r2SCAN gives LaTc4Ge2 in Cmmm an Im ε_inter at ħω = 0.5 eV of 45, an Im ε_inter at ħω = 0.75 eV of 34, an Im ε_inter at ħω = 1 eV of 22, an Im ε_inter at ħω = 1.25 eV of 15, an Im ε_inter at ħω = 1.5 eV of 18 and an Im ε_inter at ħω = 2 eV of 20.
r2SCAN predicts that La2YCoSn in P4/mmm has an Im ε_inter at ħω = 0.5 eV of 20, an Im ε_inter at ħω = 0.75 eV of 25, an Im ε_inter at ħω = 1 eV of 31, an Im ε_inter at ħω = 1.25 eV of 25, an Im ε_inter at ħω = 1.5 eV of 23 and an Im ε_inter at ħω = 2 eV of 16.
r2SCAN predicts that full-Heusler GaHfCo₂ has an Im ε_inter at ħω = 0.5 eV of 17, an Im ε_inter at ħω = 0.75 eV of 13, an Im ε_inter at ħω = 1 eV of 15, an Im ε_inter at ħω = 1.25 eV of 14, an Im ε_inter at ħω = 1.5 eV of 15 and an Im ε_inter at ħω = 2 eV of 17.
r2SCAN+rVV10 gives IrSr₃Ba in Cmcm an Im ε_inter at ħω = 3 eV of 4.5 and an Im ε_inter at ħω = 5 eV of 2.4.
r2SCAN+rVV10 gives YSbTe in P4/nmm an Im ε_inter at ħω = 0.5 eV of 6.9, an Im ε_inter at ħω = 0.75 eV of 12, an Im ε_inter at ħω = 1 eV of 7.0, an Im ε_inter at ħω = 1.25 eV of 15, an Im ε_inter at ħω = 1.5 eV of 9.9 and an Im ε_inter at ħω = 2 eV of 6.0.
r2SCAN+rVV10 gives AuYGeTe₃ in Cmcm an Im ε_inter at ħω = 0.5 eV of 0.56, an Im ε_inter at ħω = 0.75 eV of 1.2, an Im ε_inter at ħω = 1 eV of 2.0, an Im ε_inter at ħω = 1.25 eV of 4.7, an Im ε_inter at ħω = 1.5 eV of 5.8 and an Im ε_inter at ħω = 2 eV of 17.
r2SCAN predicts that Sc5RuGa4 in P4/mmm has an Im ε_inter at ħω = 0.5 eV of 14, an Im ε_inter at ħω = 0.75 eV of 17, an Im ε_inter at ħω = 1 eV of 22, an Im ε_inter at ħω = 1.25 eV of 34, an Im ε_inter at ħω = 1.5 eV of 34 and an Im ε_inter at ħω = 2 eV of 27.
r2SCAN gives AlGa₂RuSc₃Ge₂ in Amm2 an Im ε_inter at ħω = 3 eV of 21 and an Im ε_inter at ħω = 5 eV of 11.